compound & symmetry & functional & density of states at the Fermi level [per eV per atom] \\
\hline
MnAu5 & P4/mmm & r2SCAN & 0.31 \\
monoclinic C1 Ge2 Mn2 Th2 & C2/m, monoclinic & r2SCAN & 0.37 \\
TiTaCrRh & F-43m & r2SCAN & 0.28 \\
monoclinic As2 Co1 Ni1 S2 & P2₁, monoclinic & r2SCAN & 0.21 \\
rhombohedral ordered AgIn₀.₅Ga₀.₅ & R3m, rhombohedral & r2SCAN & 0.33 \\
orthorhombic Ag1 Au1 Zn3 & Pnma, orthorhombic & r2SCAN & 0.24 \\
monoclinic In2 Rh3 Zn2 & C2/m, monoclinic & r2SCAN & 0.42 \\
triclinic As1 B1 Mg2 Pd6 & P-1, triclinic & r2SCAN & 0.34 \\
rhombohedral Ge1 Ni3 Sc2 & R-3m, rhombohedral & r2SCAN & 0.50 \\
orthorhombic Ru3 Ti4 Zn1 & Pmmm, orthorhombic & r2SCAN & 0.31 \\
tetragonal As3 Ba2 Pd4 Zn1 & P-4m2, tetragonal & r2SCAN & 0.52 \\
orthorhombic Ca1 Ga4 Pd1 & Cmcm, orthorhombic & r2SCAN & 0.30 \\
rhombohedral Pd1 Se1 & R3m, rhombohedral & r2SCAN & 0.43 \\
tetragonal Al1 S4 Y5 & I4/m, tetragonal & r2SCAN & 0.30 \\
tetragonal As1 La5 Pt2 & I4/mcm, tetragonal & r2SCAN & 0.70 \\
tetragonal Cr1 Pd12 Y3 & P4/mmm, tetragonal & r2SCAN & 0.58 \\
SrPdSnGe2 & I4mm & r2SCAN & 0.34 \\
orthorhombic Co6 Cr1 Ti5 & Cmmm, orthorhombic & r2SCAN & 0.41 \\
orthorhombic Ag1 Au6 Pd5 & Cmmm, orthorhombic & r2SCAN & 0.35 \\
orthorhombic Co1 Ga4 Ir1 Y2 & Amm2, orthorhombic & r2SCAN & 0.68 \\
orthorhombic Si6 Ti2 W1 & C222, orthorhombic & r2SCAN & 0.25 \\
hexagonal Au3 Mg5 Sn1 & P6₃/mcm, hexagonal & r2SCAN & 0.27 \\
tetragonal Au1 Mg2 Sn1 & P4/mmm, tetragonal & r2SCAN & 0.32 \\
orthorhombic C5 Ni2 Sc4 & Pmm2, orthorhombic & r2SCAN & 0.21 \\